Calculated properties

| Crystal | Space group | Theory | Result |
|---|---|---|---|
| Nb$_{3}$Ru$_{4}$Ag | I4/mmm, no. 139 | r2SCAN+SOC | volume of the conventional unit cell (Z = 2) 250.1 Å³ |
| Zr$_{2}$Cu$_{4}$As$_{5}$ | I4/mmm, no. 139 | r2SCAN | unit cell volume (Z = 2) 361.5 Å³; volume per atom 16.43 Å³ |
| SrCaTiSnO6 | Pmmm | PET-OMAD-S+D3(BJ) (machine-learned potential) | unit cell volume (Z = 1) 121.4 Å³; volume per atom 12.14 Å³ |
| LiTiPtGa | F-43m, no. 216 | r2SCAN | unit cell volume 226.6 Å³; number of formula units Z 4 |
| WPtNi$_{2}$Al$_{4}$ | R3m, no. 160 | SevenNet-0 (machine-learned potential) | unit-cell volume (hexagonal axes, 24 atoms) 325.1 Å³; volume per atom 13.55 Å³ |
| CsRb$_{2}$Au$_{3}$As$_{2}$ | R-3m, no. 166 | PET-OMAD-S+D3(BJ) (machine-learned potential) | unit cell volume (hexagonal axes, Z = 3) 653.7 Å³; volume per atom 27.24 Å³ |
| Ti$_{2}$NiPd$_{5}$ | I4/mmm, no. 139 | EAM (force field) | cell volume (16 atoms) 244.7 Å³ |
| InGaAsSb | R3m | LDA | cell volume (hexagonal axes) 335.8 Å³; number of atoms in the cell 12; volume per atom 27.99 Å³ |